Task: estimate the DFT (r2SCAN) result for Au$_{5}$Zn$_{4}$ (space group P6$_{3}$/mcm).
Answer: mean atomic volume 16.0 Å^3/atom